formula  symmetry  theory  result
In4SeS3  P3m1, No. 156  PET-OMAD-S+D3(BJ) (machine-learned potential)  conventional cell volume (8 atoms) 203.0 Å³
yttrium platinum arsenide (Y5Pt2As)  I4/mcm, No. 140  r2SCAN meta-GGA  conventional cell volume (Z = 4) 782.7 Å³
Sr2ZnSn2OS6  P-42_1m, No. 113  r²SCAN+D4  conventional cell volume (Z = 2) 591.4 Å³
cesium indium telluride (CsInTe2)  C2/c, No. 15  vdW-DF-cx  conventional cell volume 2723 Å³; number of formula units Z 16
platinum tin sulfide (PtSnS4)  C2/m, No. 12  SevenNet-l3i5+D3(BJ) (machine-learned potential)  conventional cell volume (12 atoms) 245.2 Å³; volume per atom 20.44 Å³
LuBi2O4Cl  P4/mmm, No. 123  HSE06 hybrid DFT  conventional cell volume 131.5 Å³; number of atoms in the cell 8; volume per atom 16.44 Å³
Al4BAs5  R3m, No. 160  GFN1-xTB (tight binding)  conventional cell volume (hexagonal axes, 30 atoms) 599.5 Å³
Ru-Cu compound Ru2Cu  R32, No. 155  r2SCAN meta-GGA  conventional cell volume (hexagonal axes, Z = 6) 234.1 Å³
calcium iron oxide (Ca2Fe3O8)  C2, No. 5  r²SCAN+U  conventional cell volume (26 atoms) 309.1 Å³
rock-salt InSe  Fm-3m  r²SCAN+rVV10  conventional cell volume (8 atoms) 198.1 Å³; volume per atom 24.76 Å³
Ga2NP  P-6m2  DFT-LDA  conventional cell volume 75.03 Å³; number of formula units Z 1
potassium magnesium bismuth telluride (KMg2BiTe)  Pnma, No. 62  HSE06+D3  conventional cell volume (20 atoms) 613.4 Å³; volume per atom 30.67 Å³
Ti3SiO4  Imm2, No. 44  DFT (PBEsol)  conventional cell volume (Z = 2) 162.8 Å³; volume per atom 10.18 Å³
Ga4NAs3  I-42m, No. 121  DFT-LDA  conventional cell volume (Z = 2) 303.6 Å³
hexagonal diamond Si  P63/mmc  PET-MAD-S 1.6 (machine-learned potential)  conventional cell volume 80.84 Å³; number of atoms in the cell 4
C2H9N4O4Bi  Cc, No. 9  SevenNet-0+D3(BJ) (machine-learned potential)  conventional cell volume 748.2 Å³; number of formula units Z 4
KNaTiWN4  I-4, No. 82  r²SCAN-L  conventional cell volume 256.6 Å³; number of atoms in the cell 16
cobalt ruthenium palladium silicide (Co2RuPdSi8)  Pmm2, No. 25  r2SCAN meta-GGA  conventional cell volume 165.9 Å³; number of formula units Z 1
ZrNbCSi  R3m, No. 160  SevenNet-l3i5 (machine-learned potential)  conventional cell volume (hexagonal axes, 12 atoms) 181.7 Å³
Cd2HgSeTe2  P3m1, No. 156  r2SCAN meta-GGA  conventional cell volume 200.0 Å³; number of atoms in the cell 6
LaCoAl  C2/m  r2SCAN meta-GGA  conventional cell volume (Z = 4) 242.1 Å³
Gd3GaO6  Cmc21  r2SCAN meta-GGA  conventional cell volume (40 atoms) 554.4 Å³
AlGaPSb  Pm, No. 6  vdW-DF2  conventional cell volume 215.1 Å³; number of formula units Z 2; volume per atom 26.88 Å³
Au-Cu compound AuCu3  Pmm2, No. 25  DFT-LDA  conventional cell volume 50.38 Å³; number of formula units Z 1